crystal  space group  theory  remark  result
CsMg₄P₃  P4/mmm  r2SCAN+rVV10  -  volume of the conventional unit cell (Z = 1) 197.9 Å³; volume per atom 24.74 Å³
B3 MgSe  -  PET-OMAD-S (machine-learned potential)  -  unit cell volume (8 atoms) 209.2 Å³
BrF₃  Cmc2₁  PBEsol+D3  -  unit cell volume 237.9 Å³; number of formula units Z 4; volume per atom 14.87 Å³
Nb2CrMn  Fm-3m  SevenNet-l3i5 (machine-learned potential)  -  unit cell volume (Z = 4) 235.9 Å³
Mn₄Se₂STe  I4̄2m  PET-OMat-S (machine-learned potential)  not the ground state  unit cell volume 423.1 Å³; number of formula units Z 2; volume per atom 26.44 Å³
TaO₂Cl₂  C2/c  r2SCAN+rVV10  -  cell volume V 734.4 Å³; number of atoms in the cell 40
Sc₃O₅  P1̄  r2SCAN  -  cell volume (80 atoms) 931.2 Å³
InAl₅P₂Bi₄  Cm  r2SCAN  -  unit cell volume (24 atoms) 688.3 Å³; volume per atom 28.68 Å³
CaLaRu₂Sn₂  P4mm  optB88-vdW  -  cell volume (6 atoms) 147.0 Å³
LiMgPtSn  F4̄3m  PET-OMAD-S (machine-learned potential)  -  conventional cell volume (Z = 4) 263.8 Å³
Co₅O₈  F4̄3m  PBE  -  unit cell volume 520.5 Å³; number of formula units Z 4
Ag₂Cu₅  I4/mmm  PET-OMat-S (machine-learned potential)  -  volume of the unit cell (14 atoms) 189.5 Å³